Simulation summary

1. CoAl(110) coating on YB-terminated YB2(11−21): r2SCAN+rVV10 interfacial cleavage energy 3.45 J m⁻², work of adhesion (limited to the metal's work of cohesion) 3.45 J m⁻², contact angle 73 deg, interfacial distance 1.38 Å